Calculated properties

Crystal  Symmetry  Functional  Result
FrRb2TaTe4  I-42m  r2SCAN+rVV10  hole mass (in the ab plane) 1.1 m_e; hole mass (along c) 1.0 m_e
monoclinic NaMoF<sub>4</sub>  P2<sub>1</sub>/c, No. 14  r2SCAN+U  hole mass (along c) 1.4 m_e
MnBrF  P21/m  r2SCAN+U+rVV10  hole mass (along b) 0.48 m_e; hole mass (along c) 26 m_e
monoclinic Cs<sub>3</sub>LaNd<sub>2</sub>Se<sub>6</sub>  C2/m, No. 12  r2SCAN+rVV10  hole mass (along a) 0.65 m_e; hole mass (along b) 0.66 m_e; hole mass (normal to the ab plane) 3.5 m_e
β-osmium tetraphosphide  P-1, No. 2  r2SCAN  hole mass (at 10° from [1−11]) 0.37 m_e; hole mass (at 24° from [110]) 0.97 m_e; hole mass (at 13° from [011]) 1.2 m_e
LaRuO₄F  C2/m  r2SCAN  hole mass (along b) 4.6 m_e; hole mass (along c) 5.1 m_e
tetragonal Ba<sub>3</sub>SnCl<sub>8</sub>  I4/mmm, No. 139  r2SCAN+rVV10  hole mass (in the ab plane) 1.3 m_e; hole mass (along c) 24 m_e
C11H15N3O2  C2/c  r2SCAN+rVV10  hole mass (at 7° from the normal to the bc plane) 1.9 m_e; hole mass (along b) 3.0 m_e; hole mass (at 7° from c) 3.6 m_e
trigonal Li<sub>2</sub>IrCuH<sub>6</sub>  P-3m1, No. 164  r2SCAN  hole mass (in the ab plane) 1.5 m_e; hole mass (along c) 0.73 m_e
CuMg30ZnO32  P4/mmm  r2SCAN  hole mass (in the ab plane) 26 m_e
triclinic C<sub>10</sub>H<sub>13</sub>Cl<sub>2</sub>NO<sub>4</sub>  P-1, No. 2  r2SCAN+rVV10  hole mass (along [10−1]) 2.4 m_e; hole mass (at 4° from [101]) 7.4 m_e; hole mass (at 3° from the normal to the ac plane) 28 m_e
trigonal SrCd<sub>2</sub>Cl<sub>6</sub>  P-31m, No. 162  r2SCAN+rVV10  hole mass (in the ab plane) 2.9 m_e; hole mass (along c) 5.3 m_e
monoclinic Ag<sub>2</sub>Cr<sub>2</sub>SnS<sub>6</sub>  C2/m, No. 12  r2SCAN  hole mass (along b) 1.1 m_e; hole mass (at 8° from a) 1.6 m_e; hole mass (at 8° from the normal to the ab plane) 2.3 m_e
monoclinic Rb<sub>3</sub>Na<sub>3</sub>CrBr<sub>8</sub>  C2/m, No. 12  r2SCAN+U+rVV10  hole mass (at 2° from a) 4.1 m_e; hole mass (along b) 14 m_e; hole mass (at 2° from the normal to the ab plane) 47 m_e
Rb2NaZnCl5  Cmc21  r2SCAN+rVV10  hole mass (along a) 1.3 m_e; hole mass (along c) 20 m_e
tetragonal silver iodide  -  r2SCAN+rVV10  hole mass (in the ab plane) 0.69 m_e; hole mass (along c) 0.85 m_e
monoclinic YAl<sub>7</sub>N<sub>8</sub>  Cm, No. 8  r2SCAN  hole mass (at 12° from the normal to the ab plane) 4.6 m_e; hole mass (along b) 5.3 m_e; hole mass (at 12° from a) 14 m_e
BaSc2(P2O7)2  P-1  r2SCAN  hole mass (at 42° from b) 4.9 m_e; hole mass (at 35° from c) 10 m_e; hole mass (at 33° from the normal to the ac plane) 12 m_e
orthorhombic CsHTe  Amm2, No. 38  r2SCAN+rVV10  hole mass (along a) 0.65 m_e; hole mass (along c) 5.6 m_e; hole mass (along b) 5.9 m_e
tetragonal calcium zirconate  P4/mbm, No. 127  r2SCAN  hole mass (in the ab plane) 0.96 m_e; hole mass (along c) 5.6 m_e
RbYO2  R-3m  r2SCAN  hole mass (in the ab plane) 2.0 m_e; hole mass (along c) 2.9 m_e
rhombohedral Na<sub>2</sub>AgBiBr<sub>6</sub>  R3, No. 146  r2SCAN+rVV10  hole mass (in the ab plane) 1.1 m_e; hole mass (along c) 0.98 m_e
triclinic KHSe<sub>3</sub>  P-1, No. 2  r2SCAN+rVV10  hole mass (at 12° from [01−1]) 1.2 m_e; hole mass (at 9° from [1−1−1]) 2.4 m_e; hole mass (at 11° from [110]) 10 m_e
TlNpO4  C2/c  r2SCAN  hole mass (along b) 1.9 m_e; hole mass (at 11° from the normal to the bc plane) 2.5 m_e; hole mass (at 11° from c) 10 m_e